Computed values

With r2SCAN, we obtain for VRh4Zn3 (space group Pmmm) a μ_V of 0.40 μB.